First-principles data

r²SCAN predicts that Ge5Se4S [C2/m] has an average Bader volume of Ge of 17.7 Å^3, an average Bader volume of Se of 26.1 Å^3 and an average Bader volume of S of 23.8 Å^3. r2SCAN+rVV10 predicts that Ge2WSe7 [I4/mcm] has a crystal density of 5.21 g cm⁻³, a decomposition energy ΔEd (compound minus competing phases) of 314 meV atom⁻¹, a cohesion energy of 3.59 eV per atom and a DOS at EF of 0.21 per eV per atom. r2SCAN+rVV10 gives Tl3Sb2AsTe6 [C2/m] an energy above hull (E_hull) of 9 meV atom⁻¹, a cohesion energy of 2.76 eV per atom, a crystal density of 7.28 g cm⁻³ and a formation energy per atom including spin-orbit coupling of -0.170 eV per atom. r²SCAN gives AlNb3N2 [P63/mmc] an average volume per atom of 13.1 Å³/atom. r2SCAN+SOC predicts that Mn3V2Nb [P4/mmm] has an orbital contribution to the V magnetic moment with spins oriented along the c axis of -0.022 μB and a V orbital moment for magnetization along the a axis of -0.022 μB. r²SCAN predicts that IrNiMoV [Pmmm] has a g(EF) of 0.59 per eV per atom. r2SCAN+rVV10 gives amorphous germanium-tellurium-selenium (5 at.% Ge, 47 at.% Te and 48 at.% Se) (remark: a learned potential made the glass) a volumetric mass density of 5.04 g cm⁻³. r2SCAN+rVV10 predicts that C11H12Cl2N2OS [P-1] has a formation energy of -0.17 eV per atom.